r2SCAN+rVV10 gives Pa2MgK2Se6 [C2/m] a mean Bader charge (K) of 0.81 e, a mean Bader charge (Mg) of 1.69 e, a mean Bader charge (Pa) of 2.12 e and a mean Bader charge (Se) of -1.26 e. r²SCAN predicts that ScGaB2O6 [R-3] has a mean Bader charge (Sc) of 2.19 e, a mean Bader charge (Ga) of 2.07 e, a mean Bader charge (B) of 2.42 e and a mean Bader charge (O) of -1.52 e.